Computed values

crystal & symmetry & method & remark & formation energy per atom [eV atom⁻¹] \\
\hline
CeLi$_{2}$Pb$_{3}$ & P$\bar{3}$m1 & GGA-PBE & - & -0.34 \\
NaO$_{6}$VW & Cm & r2SCAN meta-GGA & - & -2.40 \\
cesium tetrachlorogallate & P4/nbm & GGA-PBE & - & -1.56 \\
CaO$_{2}$Zn & I4$_{1}$/amd & GGA-PBEsol & - & -2.20 \\
Se$_{4}$SnTi & P2/m & DFT-LDA & doubtful: it includes the strain energy of another functional's geometry & -0.67 \\
B$_{2}$LaNi$_{3}$ & P6/mmm & r2SCAN meta-GGA & - & -0.31 \\
BLaMgO$_{4}$ & Pnma & HSE06 hybrid DFT & - & -3.04 \\
Cs3LaOBr4 & Immm & r2SCAN meta-GGA & - & -2.42 \\
CsF$_{4}$Fe & I$\bar{4}$2m & r2SCAN meta-GGA & - & -2.70 \\
CuFeTeS & I212121 & r2SCAN meta-GGA & - & -0.28 \\
CdCsIn$_{3}$P$_{4}$ & Cm & HSEsol & - & -0.31 \\
bismuth tantalate & C2/c & GGA-PBEsol & - & -2.27 \\